Within rev-vdW-DF2, Cd4AsPCl2 (space group P1) is found to have a unit cell volume of 464.7 Å³ and a number of atoms in the cell of 16.